First-principles data

With PBE, we obtain for BaCa2Sb2 in P-3m1 a unit cell volume of 199.5 Å³ and a number of formula units Z of 1. With r2SCANh, we obtain for zircon-type ErVO4 a unit cell volume (24 atoms) of 308.4 Å³. Calculations on Cu2ZnGeS2Te2 in C2 with SevenNet-l3i5 (machine-learned potential) yield a unit cell volume of 372.1 Å³ and a number of formula units Z of 2. Calculations on RbMgSbBr6 in P312 with HSE06 yield a unit cell volume of 339.5 Å³, a number of formula units Z of 1 and a volume per atom of 37.72 Å³. With r²SCAN, we obtain for BaYF5 in P4/mmm a unit cell volume (Z = 1) of 98.70 Å³. Calculations on C3NH5Br in P-1 with LDA yield a unit cell volume (Z = 2) of 197.9 Å³. Calculations on Y2CoNiAl4 in Amm2 with r²SCAN yield a unit cell volume of 283.2 Å³, a number of formula units Z of 2 and a volume per atom of 17.70 Å³. Calculations on NbV2C2 in R-3m with OFR2 yield a unit cell volume (hexagonal axes) of 165.6 Å³ and a number of formula units Z of 3. Calculations on Ta4As3 in C2/m with r2SCAN+rVV10 yield a unit cell volume (Z = 4) of 541.5 Å³ and a volume per atom of 19.34 Å³. Calculations on fcc Cu with PBEsol yield a unit cell volume (4 atoms) of 45.85 Å³. Calculations on lacunar spinel V4GaS8 in F-43m with CHGNet 0.3.0 (machine-learned potential) yield a unit cell volume of 917.5 Å³ and a number of atoms in the cell of 52. Calculations on corundum-type Ga2O3 with r²SCAN yield a unit cell volume (hexagonal axes, Z = 6) of 291.5 Å³.